Ti₃Rh₂CoAl₃ [P-62m]
functional: hybrid DFT (HSE06)
unit cell volume: 130.5 Å³
number of formula units Z: 1

Cs₂KNiO₃ [P2₁/m]
functional: DFT (r2SCAN)
unit cell volume: 338.5 Å³
number of formula units Z: 2

Ti5C4N [Immm]
functional: DFT (r2SCAN)
unit cell volume: 200.6 Å³
number of atoms in the cell: 20

CsCd4P2As [P4/mmm]
functional: r2SCAN+D3(BJ)
unit cell volume (Z = 1): 210.3 Å³

SiTe [R-3m]
functional: r2SCAN+rVV10
unit cell volume (hexagonal axes): 310.2 Å³
number of formula units Z: 6
volume per atom: 25.85 Å³

Co₂NiSi₆ [P-3m1]
functional: PET-OMat-S (machine-learned potential)
unit cell volume: 116.0 Å³
number of atoms in the cell: 9
volume per atom: 12.89 Å³

FeIr₃ [Pm-3m]
functional: DFT (r2SCAN)
unit cell volume: 55.12 Å³
number of atoms in the cell: 4

V₉Te₂Se₆ [P1]
functional: DFT-PBEsol
unit cell volume: 287.2 Å³
number of atoms in the cell: 17

Ga5Al3N8 [P3m1]
functional: PET-OMAD-S (machine-learned potential)
unit cell volume: 176.7 Å³
number of formula units Z: 1

Ag₂GeSSe₂ [Cmc2₁]
functional: DFT (r2SCAN)
unit cell volume (Z = 4): 585.8 Å³
volume per atom: 24.41 Å³

Ti₂Ag₂CoCuAl₂ [P-4m2]
functional: DFT-PBEsol
unit cell volume: 115.2 Å³
number of atoms in the cell: 8
volume per atom: 14.40 Å³

β-Ge3N4 [P63/m]
functional: r2SCAN+D3(BJ)-ATM
unit cell volume (14 atoms): 171.7 Å³

Al₂CO [P-4m2]
functional: HISS
unit cell volume: 43.63 Å³
number of formula units Z: 1

Mg2ZnF6 [P42/mnm]
functional: DFT (r2SCAN)
unit cell volume: 199.4 Å³
number of atoms in the cell: 18

Zr2Fe [I4/mcm]
functional: MS2
unit cell volume (12 atoms): 220.4 Å³

VAu [P4/mmm]
functional: OFR2
unit cell volume (2 atoms): 29.86 Å³

BaMn₂Ru₄O₁₁ [C2/c]
functional: DFT (r2SCAN)
unit cell volume: 810.7 Å³
number of formula units Z: 4

PtAu₃Al₈ [Pm-3m]
functional: LAK
unit cell volume (12 atoms): 217.8 Å³
volume per atom: 18.15 Å³

CdF₂·2H₂O [P4₂/nmc]
functional: r2SCAN+rVV10
unit cell volume: 162.7 Å³
number of formula units Z: 2

AgAuTl2Te8 [P-1]
functional: DFT-PBEsol
unit cell volume (12 atoms): 345.5 Å³

TeS [P2₁2₁2₁]
functional: r2SCAN+rVV10
unit cell volume: 516.5 Å³
number of formula units Z: 8

Rb3Mn5O12 [P-1]
functional: DFT (r2SCAN)
unit cell volume (Z = 1): 277.8 Å³

Sc2AsPO6 [R3m]
functional: MS1
unit cell volume (hexagonal axes): 442.9 Å³
number of atoms in the cell: 30
volume per atom: 14.76 Å³

CsLi₂BiBr₆ [R-3]
functional: DFT (r2SCAN)
unit cell volume (hexagonal axes): 1121 Å³
number of atoms in the cell: 30
volume per atom: 37.35 Å³